r²SCAN with HSE06 band edges run on Pb2SO4F2 in C2/c, No. 15, oxygen-on-fluorine antisite (O_{F}) finished: zero-phonon line for electron capture in charge state 0 = 4.10 eV, Franck-Condon shift dFC for capture of an electron by a center of charge 0 = 1.20 eV, mean phonon energy Eph for capture of an electron by the 0 charge state = 51 meV, HR factor S, lower limit (e⁻ capture, charge state 0) = 23.4, classical barrier for electron capture by multiphonon emission at a center of charge 0 = 1.75 eV, luminescence peak if a centre of charge 0 captures an electron radiatively = 2.90 eV
r2SCAN run on Cd3PbNaKO6 in P3112, No. 151, (11-22) face finished: specific surface energy = 0.74 J m⁻²
r²SCAN+rVV10 run on TiICl3 in P21/m finished: conduction-band density-of-states effective mass = 5.3 m0, 300 K effective density of conduction-band states NC = 3.1e+20 per cm³, ΔE to next CB = 0.00 eV, hole effective mass = 1.3 m0, mh* (DOS) = 3.9 m0, effective valence band density of states (300 K) = 1.9e+20 per cm³
r2SCAN run on Ir6SrSi4 in P-6m2, No. 187 finished: distance between the nearest iridium and silicon atoms = 2.43 Å, distance between the nearest strontium and silicon atoms = 3.09 Å
LAK run on BeMg3N2O in P4/mmm, No. 123 finished: average volume per atom = 10.2 Å^3/atom
r²SCAN+rVV10 run on ZrScLa2Sb4 in P2/m, No. 10 finished: average volume per atom = 29.4 Å^3/atom
PBEsol run on NaGaSe2O8 in C2/m, on the lattice of AgGaSe2O8 finished: εs = 9.2
r²SCAN+rVV10 with HSE06 band edges run on Fd-3m ZnAl2O4(100) on R-3m NaInSe2(10-14) finished: conduction band step from the substrate to the film = 2.33 eV